Formula  Symmetry  Case  Method  Result
Gd0.25Y0.75VO4  I41/amd  random solid solution  r2SCAN meta-GGA  mean nearest-neighbour Gd–O distance 2.40 Å; mean nearest-neighbour Y–O distance 2.37 Å
CaN2Cl2  C2/m  +2.4% biaxial strain in the (001) plane  rVV10  elastic strain energy 2.924 meV/atom; avg. in-plane stress (+ = tension) 0.769 GPa
BaSrMgTe3  Pnma  absolute temperature 300 K  r²SCAN+rVV10  50% thermal conductivity accumulation frequency at 100 nm grain size 42 1/cm; 90% thermal conductivity accumulation frequency at 100 nm grain size 92 1/cm
Sc6CS3  P21/c  -  r2SCAN meta-GGA  density of states at the Fermi level 0.69 per eV per atom
Ge2TeSe  R3m  F on Se's site, in the growth that favours it most  r²SCAN+rVV10 with HSE06 band edges  defect formation energy with EF halfway between the VBM and CBM 1.33 eV
ZnInGa  P4/nmm  -  r2SCAN meta-GGA  B0 56 GPa
LaRhO3  Cmcm  -  r2SCAN meta-GGA  per-atom electron population of the occupied La(5d) states 1.2; band center ε_5d − E_VBM of occupied La states -4.56 eV; per-atom electron population of the occupied La(4f) states 0.2; band center ε_4f − E_VBM of occupied La states -3.29 eV; per-atom electron population of the occupied Rh(4d) states 7.3; band center ε_4d − E_VBM of occupied Rh states -2.99 eV
Th3PuO8  R-3m  -  r2SCAN meta-GGA  energy above the ground-state hull 12 meV/atom; energy of cohesion 7.68 eV atom⁻¹; ρ 10.35 g/cm^3; heat of formation with spin-orbit effects included -4.034 eV atom⁻¹